Computed values

With r2SCAN+U, we obtain for rhombohedral barium nickel vanadate [R-3] a total spin moment of 0.00 μB per formula unit.
Calculations on orthorhombic Fe3CoB2 [Cmmm] with DFT (r2SCAN) yield a total spin moment per formula unit of 8.29 μB.
With DFT (r2SCAN), we obtain for C15 ScNi2 a total magnetic moment of 0.00 μB/formula unit.
With B3LYP, we obtain for Ti9Sn4O26 [P42/mnm] a total spin moment of 0.00 μB per formula unit.
With r2SCAN+rVV10, we obtain for Sc5Sb4S [I4/mmm] a net moment per formula unit of 0.00 μB.
Calculations on hexagonal Si3AsN3 [P63mc] with hybrid DFT (HSE06) yield a net moment per formula unit of 0.00 μB.
With DFT (r2SCAN), we obtain for orthorhombic LiFe6Ge6 [Immm] a total magnetic moment per formula unit of 0.00 μB.
With DFT (r2SCAN), we obtain for monoclinic potassium dihydrogen orthovanadate [P21] a magnetic moment of 0.00 μB/formula unit.
With DFT (r2SCAN), we obtain for C14 Laves phase NbFe2 a total spin moment per formula unit of 4.44 μB.
With DFT (r2SCAN), we obtain for tetragonal NdCuP2 [I-4m2] (remark: another spin order may be lower) a total magnetic moment per formula unit of 3.12 μB.
With hybrid DFT (HSE06), we obtain for orthorhombic SrMnCoAs2 [F222] (remark: another spin order may be lower) a net moment of 2.99 μB/formula unit.
Calculations on tetragonal W2AlB2 [P4/mbm] with DFT (r2SCAN) yield a magnetic moment of 0.00 μB/formula unit.
With DFT (r2SCAN), we obtain for Ti2V2WCd3 [P4/mmm] a total spin moment per formula unit of 0.00 μB.
With hybrid DFT (HSE06), we obtain for orthorhombic HfVO4 [Pmmm] (remark: another spin order may be lower) a magnetic moment of 1.00 μB per formula unit.
Calculations on tetragonal CuBO2 [I-42d] with DFT (r2SCAN) yield a magnetic moment of 0.00 μB/formula unit.
Calculations on MnSn4Te2Se3 [Cm] with hybrid DFT (HSE06) (remark: another spin order may be lower) yield a net moment of 5.0 μB/formula unit.
With DFT (r2SCAN), we obtain for tetragonal CoPd [P4/nmm] a magnetic moment of 2.2 μB per formula unit.
With HSE03, we obtain for rhombohedral Pt3Ni [R-3m] a net magnetic moment of 1.97 μB/formula unit.
With MS2, we obtain for tetragonal Au4CoCuSn2 [I4mm] (remark: another spin order may be lower) a magnetic moment per formula unit of 1.92 μB.
With HSEsol, we obtain for monoclinic Sr16V7MoO32 [C2/m] (remark: the magnetic order is undecided) a magnetic moment of 9.00 μB/formula unit.
With DFT (r2SCAN), we obtain for monoclinic Sr2CrNpS6 [P21/c] a total spin moment of 5.0 μB/formula unit.
With DFT (r2SCAN), we obtain for rhombohedral Li2CaMn3O8 [R-3m] (remark: another spin order may be lower) a total magnetic moment of 9.00 μB per formula unit.
With DFT (PBEsol), we obtain for monoclinic Mn5Se8 [C2/m] (remark: another spin order may be lower) a M_tot of 2.27 μB per formula unit.
Calculations on orthorhombic Sr2HfS4 [Pbam] with r2SCAN+rVV10 yield a net magnetic moment of 0.00 μB/formula unit.
With r2SCAN+U, we obtain for cubic SrMn3O4 [P-43m] a net moment per formula unit of 0.00 μB.
Calculations on Ba2UMnS6 [Fm-3m] with r2SCANh (remark: another spin order may be lower) yield a magnetic moment per formula unit of 5.0 μB.
Calculations on rhombohedral CrVO3 [R32] with r2SCAN+U yield a net magnetic moment of 0.00 μB/formula unit.
With DFT (r2SCAN), we obtain for monoclinic PdBi [P21/c] a net magnetic moment of 0.00 μB/formula unit.
With r2SCAN0, we obtain for cubic Fr2NaLaCl6 [Fm-3m] a total spin moment of 0.00 μB/formula unit.
With DFT (r2SCAN), we obtain for monoclinic CoRuS4 [P21/c] a total spin moment of 1.00 μB/formula unit.
With r2SCAN+U, we obtain for rhombohedral cobalt(II) tellurite [R-3] a magnetic moment per formula unit of 0.00 μB.
Calculations on cubic caesium hexafluorosilicate [Fm-3m] with DFT (r2SCAN) yield a net magnetic moment of 0.00 μB/formula unit.